Calculated properties

β-Li₃PO₄ by r2SCAN+rVV10 → density 2.54 g cm⁻³, energy relative to the most stable decomposition products -156 meV per atom, cohesive energy of the solid 5.09 eV atom⁻¹ [measured: density = 2.471 g/cm³ (β, powder, X-ray density, XRD Rietveld refinement)]
ordered Cs₀.₅Na₀.₅I in #33 by PBE → enthalpy of formation -1.4 eV atom⁻¹
Cs₂NaTiF₆ in #225 by r2SCAN → density 4.45 g cm⁻³, energy relative to the most stable decomposition products -46 meV per atom, cohesive energy of the solid 4.59 eV atom⁻¹
Tl3IBr2 in Cmcm by r2SCAN+rVV10 → density 7.18 g cm⁻³, energy relative to the most stable decomposition products 18 meV per atom, cohesive energy of the solid 2.77 eV atom⁻¹
CoNiSi₄ in #123 by r2SCAN → enthalpy of formation -0.4 eV atom⁻¹
Fe₃Co₂Ni in #164 by PBEsol → net spin moment 2.0 μB/atom
BaZnSbF in #129 by r2SCAN+rVV10 → density 6.02 g cm⁻³, energy relative to the most stable decomposition products -27 meV per atom, cohesive energy of the solid 3.93 eV atom⁻¹, DOS at the Fermi level 0.07 per eV per atom
antifluorite K₂Te by PET-OMAD-S (machine-learned potential) (remark: without LO-TO splitting) → highest optical phonon frequency at Γ 108 cm-1
CaPt₂Si₂ in #139, wavelength: 633, thickness: 10 by PBEsol → chroma C* 20, solar absorptance of a flat surface 38 %, luminous transmittance in daylight (10 nm film) 45 %, spectral width of the hyperbolic region 0.00 eV, reflectivity difference ΔR between polarisations at λ = 633 nm 7 points, average 400–700 nm optical absorption per particle volume for a small spherical nanoparticle in water 27.4 μm² per μm³
Be₂HfF₈ in #82, temperature: 300 by Boltzmann equation in r2SCAN → r²SCAN-calculated mean κ_ph at 300 K 7.7 W/m-K, worst-direction phonon thermal conductivity k_ph at 300 K (Boltzmann transport, r2SCAN) 6.58 W/m-K, anisotropy factor κ_lat(max)/κ_lat(min) at T = 300 K from the BTE with the r2SCAN meta-GGA 1.26, mean phonon Γ/ω at 300 K (r2SCAN BTE) 1.8 %, r2SCAN BTE coherent share of κ_lat at 300 K 4 %
NaLi₂Sb in #119 by a fit to the RPA's screening (on r2SCAN's bands) → inverse screening length 1.07 Å⁻¹
Ca₄Al₄Si₄H₃ in #156 by r2SCAN → energy relative to the most stable decomposition products 14 meV per atom, cohesive energy of the solid 3.68 eV atom⁻¹, DOS at the Fermi level 0.08 per eV per atom